Calculated properties

crystal & symmetry & theory & remark & result \\
\hline
Ta$_2$CuBa$_3$O$_9$ & C2/m, No. 12 & r2SCAN & - & total spin moment per formula unit 0.00 μB \\
NaCs$_2$SbF$_6$ & Fm$\bar{3}$m, No. 225 & r2SCAN+rVV10 & - & magnetic moment 0.00 μB/formula unit \\
Hg$_3$Te$_2$Br$_2$ & C2, No. 5 & optB86b-vdW & - & magnetic moment per formula unit 0.00 μB \\
CoLaBa$_2$O$_6$ & Fm$\bar{3}$m, No. 225 & BEEF-vdW & another spin order may be lower & net moment 2.0 μB per formula unit \\
Al$_5$Ag$_5$La$_2$ & Pmmm, No. 47 & PBEsol & - & magnetic moment per formula unit 0.00 μB \\
Gd3As2Bi & P-3m1 & r2SCAN & another spin order may be lower & total magnetic moment 21.05 μB per formula unit \\
Hf$_2$Te$_5$ & P$\bar{3}$m1, No. 164 & r2SCAN & - & magnetic moment 0.00 μB per formula unit \\
ottemannite (Sn$_2$S$_3$) & Pnma, No. 62 & PBE & - & total magnetic moment 0.00 μB per formula unit \\